First-principles data

r²SCAN+rVV10 shifted to the HSE06 gap predicts that C28H22Cl4N2Pt in P-1, no. 2 has a calculated offset of the absorption onset above the band gap of 0.06 eV, an optical absorption edge at 10 μm⁻¹ (direct transitions only) of 3.99 eV, a coefficient of direct absorption for 589 nm light of 0.00 per μm and an ideal PCE at 0.5 μm absorber thickness (direct transitions only) of 6.4 %.

r²SCAN+rVV10 predicts that the hexagonal V2AlC(0001)/tetragonal Zr3GeO8(101) interface has a smallest cross-interface atomic separation of 1.97 Å and an interface dipole of 2.28 eV.